{"formula": "KNa2Bi", "sg": "Fm-3m, no. 225", "xc": "PBEsol", "volume of the unit cell [Å³]": 481.7, "number of formula units Z": 4, "volume per atom [Å³]": 30.11}
{"formula": "GeSn3Te3Se", "sg": "Amm2", "xc": "MS-PBEl", "cell volume V [Å³]": 482.2, "number of formula units Z": 2}
{"formula": "TaN", "sg": "P63mc, no. 186", "xc": "CHGNet 0.3.0 (machine-learned potential)", "remark": "doubtful: it relaxed to a cell whose proportions differ from the given one's by over 8%", "unit cell volume (4 atoms) [Å³]": 53.13}
{"formula": "rutile-type FeO2", "xc": "r2SCAN+U", "cell volume [Å³]": 60.60, "number of atoms in the cell": 6}
{"formula": "ThU2Sb2As3", "sg": "P4/nmm", "xc": "r2SCAN", "unit cell volume [Å³]": 414.2, "number of atoms in the cell": 16, "volume per atom [Å³]": 25.89}
{"formula": "Ca2Pd3Ga", "sg": "R-3m, no. 166", "xc": "HSE06", "volume of the conventional unit cell (hexagonal axes) [Å³]": 342.8, "number of atoms in the cell": 18, "volume per atom [Å³]": 19.05}
{"formula": "CaPdF6", "sg": "R-3, no. 148", "xc": "PBE0", "volume of the conventional unit cell (hexagonal axes, 24 atoms) [Å³]": 376.6}
{"formula": "Zr2TaC3", "sg": "Immm", "xc": "r2SCAN", "cell volume (Z = 2) [Å³]": 147.8}
{"formula": "Li2Zn2InGa5As8", "sg": "Pmm2, no. 25", "xc": "PBEsol", "unit cell volume [Å³]": 383.9, "number of formula units Z": 1}
{"formula": "GeSi2N4", "sg": "Pm, no. 6", "xc": "GFN1-xTB (tight binding)", "unit-cell volume (14 atoms) [Å³]": 165.2}
{"formula": "SrCaAg2F8", "sg": "I422", "xc": "r2SCAN", "volume of the unit cell [Å³]": 349.6, "number of formula units Z": 2}
{"formula": "fluorite CdF2", "sg": "Fm-3m", "xc": "PET-OMAD-S (machine-learned potential)", "volume of the conventional unit cell (12 atoms) [Å³]": 156.6}
{"formula": "Ca3Au3In", "sg": "Pnma", "xc": "r2SCAN", "volume of the conventional unit cell (28 atoms) [Å³]": 683.2}
{"formula": "K3Ni2PaO6", "sg": "C2/m, no. 12", "xc": "r2SCAN+U", "unit cell volume [Å³]": 331.4, "number of formula units Z": 2, "volume per atom [Å³]": 13.81}
{"formula": "ZrTiAs2Te2", "sg": "Pmmm, no. 47", "xc": "r2SCAN+rVV10", "unit cell volume [Å³]": 257.8, "number of formula units Z": 2}
{"formula": "ZrVSi4", "sg": "F222", "xc": "r2SCAN", "unit cell volume [Å³]": 350.9, "number of formula units Z": 4}
{"formula": "In2Al2As3P", "sg": "Amm2", "xc": "PBE", "cell volume V [Å³]": 409.2, "number of formula units Z": 2}
{"formula": "BaCaZr2O6", "sg": "Pmm2, no. 25", "xc": "LDA", "unit-cell volume [Å³]": 140.8, "number of formula units Z": 1}
{"formula": "ZrTiS4", "sg": "P2/m, no. 10", "xc": "rev-vdW-DF2", "volume of the conventional unit cell [Å³]": 123.4, "number of formula units Z": 1, "volume per atom [Å³]": 20.57}
{"formula": "ThSb", "sg": "Fm-3m, no. 225", "xc": "MACE-MPA-0 (machine-learned potential)", "cell volume V (Z = 4) [Å³]": 259.0, "volume per atom [Å³]": 32.37}
{"formula": "zinc-blende BePo", "sg": "F-43m", "xc": "r2SCAN", "unit cell volume [Å³]": 202.2, "number of formula units Z": 4}
{"formula": "SnSi2O6", "sg": "C2, no. 5", "xc": "PBE+D3", "unit cell volume (18 atoms) [Å³]": 250.2}
{"formula": "Cs2LiGdCl6", "sg": "Fm-3m", "xc": "r2SCAN+rVV10", "volume of the conventional unit cell [Å³]": 1135, "number of formula units Z": 4, "volume per atom [Å³]": 28.38}
{"formula": "LaTiO3", "sg": "R-3c, no. 167", "xc": "r2SCAN+U", "unit cell volume (hexagonal axes) [Å³]": 375.3, "number of atoms in the cell": 30, "volume per atom [Å³]": 12.51}
{"formula": "CaGa4O7", "sg": "C2/c, no. 15", "xc": "MACE-MPA-0+D3(BJ) (machine-learned potential)", "unit-cell volume (Z = 4) [Å³]": 660.6}
{"formula": "ordered SrRhGe0.5Si0.5", "sg": "P4mm, no. 99", "xc": "r2SCAN", "unit cell volume (6 atoms) [Å³]": 150.2}
{"formula": "Tl3Al13S21", "sg": "Cm, no. 8", "xc": "HSE06", "unit cell volume [Å³]": 3496, "number of formula units Z": 4, "volume per atom [Å³]": 23.62}
{"formula": "MgCuAs", "sg": "P3m1", "xc": "MACE-MPA-0 (machine-learned potential)", "unit cell volume (6 atoms) [Å³]": 108.1}
{"formula": "Mo2GeB2", "sg": "Pmmn, no. 59", "xc": "r2SCAN", "unit cell volume [Å³]": 123.9, "number of atoms in the cell": 10}
{"formula": "TeAsCl", "sg": "P3m1, no. 156", "xc": "PET-MAD-S 1.6+D3(BJ) (machine-learned potential)", "unit-cell volume (Z = 1) [Å³]": 80.20}
{"formula": "V5Cr3", "sg": "P4/mmm, no. 123", "xc": "PBEsol", "cell volume V (8 atoms) [Å³]": 97.29}
{"formula": "CdSe", "sg": "P63/mmc, no. 194", "xc": "PBEsol", "volume of the unit cell [Å³]": 90.46, "number of formula units Z": 2}